Simulation summary

r²SCAN run on orthorhombic Bi2TiO5 (Cmc21), (310) surface plane finished: E_surf = 0.63 J m-2
r²SCAN run on orthorhombic Ag3AsSe4 (Pmn21), (100) surface plane (remark: may be polar) finished: E_surf = 0.31 J m-2
r²SCAN+rVV10 run on cubic Cd3Si6As8 (P4332), (100) surface plane finished: E_surf = 0.82 J m-2
LDA run on In4PAs3 (R-3m), (11-20) surface, 4.0 Å film (remark: doubtful: it includes the strain energy of another functional's geometry) finished: E_surf = 0.61 J m-2
r²SCAN run on spinel CuFeCr4S8, (110) surface plane, top layer half a layer of Cr2S4, then CuFeCr2S4 finished: E_surf = 0.95 J m-2
r²SCAN run on cubic MgAg2Sn (Fm-3m), (111) surface plane finished: E_surf = 0.55 J m-2
r²SCAN run on cubic Nb3Zn3N (Fd-3m), (311) surface plane finished: E_surf = 2.28 J m-2
r²SCAN run on Fe4NiPd3 (I4/mmm), (110) surface finished: E_surf = 2.04 J m-2
r²SCAN+rVV10 run on orthorhombic ThWSi2 (Pnma), (110) surface plane finished: E_surf = 1.88 J m-2
r²SCAN+rVV10 run on tetragonal BeSiN2 (P-42c), (101) surface plane finished: E_surf = 3.72 J m-2
r²SCAN run on trigonal V2Mn3Ga (P-3m1), (11-21) surface plane finished: E_surf = 2.14 J m-2
r²SCAN run on pyrochlore Tl2Ru2O7, (311) surface plane finished: E_surf = 1.04 J m-2